Simulation summary

r2SCAN meta-GGA predicts that the orthorhombic Mg1 O3 Zn2 (132) surface (Imm2) (Mg1 O3 Zn2 termination above Mg1 O3 Zn2, from the bulk band edges) has a surface ionization energy of 5.97 eV.
r2SCAN meta-GGA gives the (001) surface plane of monoclinic GaVO4 (gallium vanadate) (C2/m) (2 O termination above GaO, from the bulk band edges) a surface ionization energy of 7.38 eV.
HSE06 hybrid DFT gives the (101) surface plane of andalusite (Al2SiO5) (O termination above O and AlSi, from the bulk band edges) a surface ionization energy of 8.91 eV.
HSE06 hybrid DFT gives the monoclinic Ca2 N8 Si5 (110) surface (Cc) (N (out of SiN2) termination above Si, from the bulk band edges) a surface ionization energy of 5.97 eV.
HSE06 hybrid DFT predicts that the monoclinic Co1 Se4 V2 (40-1) surface (C2/m) (Co0.5Se0.5 (out of CoSe2) termination above a half-occupied layer of V, a half-occupied layer of Se, a half-occupied layer of Se, a half-occupied layer of V, Co0.5Se1.5 (out of CoSe2) and V, from the bulk band edges) has a surface ionization energy of 5.02 eV.
SCAN predicts that the β-lead(IV) oxide (001) surface (P42/mnm) (8.5-Å-thick slab) has a surface ionization energy of 6.76 eV.
HSE06 hybrid DFT gives the monoclinic C3 N6 Sm2 (110) surface (C2/m) (CN2 termination above Sm, from the bulk band edges) (remark: 4f levels left out) a surface ionization energy of 6.35 eV.
r2SCAN meta-GGA predicts that the (001) surface plane of monoclinic K2Ti2O5 (potassium dititanate) (C2/m) has a surface ionization energy of 5.31 eV.
HSE06 hybrid DFT predicts that the monoclinic Ca1 Mg5 Se6 (10-1) surface (C2/m) (Se termination above CaMg5Se4, from the bulk band edges) has a surface ionization energy of 5.45 eV.
WC gives the (110) surface of chalcopyrite AgInSe2 (I-42d) (4.3 Å film) a surface ionization energy of 5.94 eV.
r2SCAN meta-GGA predicts that the rhombohedral Gd6 O12 W1 (0001) surface (R-3) has a surface ionization energy of 5.83 eV.
HSE06 hybrid DFT gives the (001) surface plane of orthorhombic SrB2O4 (strontium metaborate) (Pbcn) (O termination above B, from the bulk band edges) a surface ionization energy of 7.26 eV.